DFT results

At the r²SCAN level, the thallium niobium oxide Tl₃NbO₄ (space group #44) shows a nearest neighbours (Nb–O) of 1.84 Å and a nearest neighbours (Tl–O) of 2.44 Å.

At the r²SCAN level, filled skutterudite ThRu₄P₁₂ shows a nearest neighbours (P–P) of 2.33 Å, a nearest neighbours (Ru–P) of 2.35 Å and a nearest neighbours (Th–P) of 3.10 Å.